[r2SCAN+rVV10] NaAg5Cl8 (No. 82): avg. Bader charge (Na) = 0.88 e, avg. Bader charge (Ag) = 0.72 e, avg. Bader charge (Cl) = -0.56 e
[HSE] Cs2ZnSnS4 (C2/c), temperature: 300: phonon thermal conductivity along c at 300 K from Boltzmann transport calculations with the HSE06 hybrid functional = 0.33 W/m·K
[r2SCAN+rVV10] Ga2Te5 (No. 36), temp. 600 K: κ_lat (a axis) = 2.7 W/m·K, κph ∥ b = 0.70 W/m·K, lattice part of the thermal conductivity along c = 0.37 W/m·K
[PET-OMat-S (machine-learned potential)] AuAgSn4 (No. 166): average volume per atom = 26.1 Å³/atom
[r2SCAN+U] AlVO3 (No. 62): formation enthalpy = -2.87 eV per atom
[HSE] K3P (No. 194), ε_biax = +2.4% in the (0001) plane: calculated bandgap energy = 0.76 eV
[SG4] Y2RhZn6 (No. 164), (11-20) face, d_slab = 11.1 Å (remark: doubtful: it includes the strain energy of another functional's geometry): surface energy γ = 1.45 J/m^2
[r²SCAN] YAlGeO5 (No. 55): Y RMS displacement per axis at 0 K = 0.033 Å, Al RMS displacement per axis at 0 K = 0.041 Å, Ge RMS displacement per axis at 0 K = 0.032 Å, O RMS displacement per axis at 0 K = 0.051 Å